| formula | space group | method | CIE L* | CIELAB a* | CIE b* | C* |
|---|---|---|---|---|---|---|
| Y2TiRh4As3 | P-4m2, No. 115 | r2SCAN | 76 | 1 | 0.00 | 1 |
| PdPt9Zn2 | P4/mmm | r2SCAN | 88 | -1 | 7 | 7 |
| Mg5Rh2Pd | Pbam, No. 55 | r2SCAN | 78 | -1 | -2 | 2 |
| Y4Pt3Au | Pmm2 | r2SCAN | 71 | 0.00 | -3 | 3 |
| Nb3NiAl2N | Fd-3m, No. 227 | r2SCAN | 76 | 1 | 2 | 2 |
| Pd4BiAs | P21/m | r2SCAN | 79 | 0.00 | 3 | 3 |
| Ti8ON7 | Fm-3m | r2SCAN | 88 | -2 | 20 | 20 |
| Mg4Pd2GeSi | P-6m2, No. 187 | r2SCAN | 79 | -2 | 4 | 5 |